Q: What does r²SCAN give for C-type aluminum metaphosphate?
A: The single-crystal elastic constant C11 is 173 GPa, the single-crystal elastic constant C12 is 42.1 GPa, the single-crystal elastic constant C13 is 20.8 GPa, the single-crystal elastic constant C22 is 144 GPa, the single-crystal elastic constant C23 is 32.1 GPa and the single-crystal elastic constant C33 is 130 GPa.

Q: What does r²SCAN give for YScPd14 in P4/mmm?
A: The yttrium 4d density of states at the Fermi energy per eV per yttrium atom is 0.16, the scandium 3d density of states at the Fermi energy per eV per scandium atom is 0.16 and the palladium 4d density of states at the Fermi energy per eV per palladium atom is 0.82.

Task: estimate the LDA result for MnAl2 in P4/mmm (on the lattice of MnGa2).
Answer: electronic DOS in a window of about ±0.2 eV centered on the Fermi energy 0.872 states/eV per atom, mean Fermi speed 2.820 10⁵ m/s, spin polarization around the Fermi energy 31.06 % and max. atomic spin moment ms 0.594 Bohr magnetons

Task: estimate the PBEsol result for KCd2BO3F2 in R32.
Answer: formation energy -1.93 eV per atom